PdSe (Fm-3m)
functional: WC
unit-cell volume: 142.1 Å³
number of atoms in the cell: 8
volume per atom: 17.76 Å³

CaMg5ZnCu (Imm2, No. 44)
functional: HSEsol
cell volume V (16 atoms): 352.0 Å³
volume per atom: 22.00 Å³

L12 Fe3Pt (Pm-3m, No. 221)
functional: rSCAN
unit-cell volume (4 atoms): 52.24 Å³

Y2Sc3Ga2N7 (I4mm)
functional: MACE-MPA-0 (machine-learned potential)
cell volume V: 342.8 Å³
number of atoms in the cell: 28

monoclinic Dy2O3 (C2/m)
functional: HSE
unit-cell volume: 410.4 Å³
number of formula units Z: 6
volume per atom: 13.68 Å³

Li2PdP2O7 (Imma, No. 74)
functional: HSE
unit cell volume: 613.4 Å³
number of formula units Z: 4

SiS2 (silicon disulfide) (Pa-3, No. 205)
functional: PET-OMat-S+D3(BJ) (machine-learned potential)
cell volume: 183.0 Å³
number of formula units Z: 4
volume per atom: 15.25 Å³

alpha-manganese telluride
functional: GGA-PBE
unit cell volume: 93.92 Å³
number of formula units Z: 2